(11-20) trigonal MnNaCs2H6 surface [P-3m1], 12.4 Å thick layer by MACE-MPA-0 (machine-learned potential) -> surface energy γ 0.20 J/m2
CaNiPtO4 [Imma] by r2SCAN+U -> hydrostatic pressure coefficient of the energy gap -0.3 meV/GPa, theoretical bandgap volume deformation potential αV 0.05 eV, theoretical rate of change of the minimum vertical gap with the natural logarithm of volume 0.78 eV, volume dependence of the magnetic moment, ∂ln m/∂ln V 0.00, modulus of hydrostatic compression 144 GPa